| Formula | Symmetry | Theory | Result |
|---|---|---|---|
| BaCuSi₃Sr | No. 69 | DFT (r2SCAN) | Ba 5d partial density of states at the Fermi level per eV per Ba atom 0.28; Sr 4d partial density of states at the Fermi level per eV per Sr atom 0.13; Cu 3d partial density of states at the Fermi level per eV per Cu atom 0.024; Si 3p partial density of states at the Fermi level per eV per Si atom 0.12 |
| Sc4NiPd2Ag | R-3m | DFT (r2SCAN) | Sc 3d partial density of states at the Fermi level per eV per Sc atom 0.69; Ni 3d partial density of states at the Fermi level per eV per Ni atom 0.52; Pd 4d partial density of states at the Fermi level per eV per Pd atom 0.18; Ag 4d partial density of states at the Fermi level per eV per Ag atom 0.054 |
| AuCCoSc₂ | No. 123 | DFT (r2SCAN) | Sc 3d partial density of states at the Fermi level per eV per Sc atom 0.43; Co 3d partial density of states at the Fermi level per eV per Co atom 0.58; Au 5d partial density of states at the Fermi level per eV per Au atom 0.066; C 2p partial density of states at the Fermi level per eV per C atom 0.12 |
| Au₂MgRh | No. 139 | DFT (r2SCAN) | Rh 4d partial density of states at the Fermi level per eV per Rh atom 1.61; Au 5d partial density of states at the Fermi level per eV per Au atom 0.18 |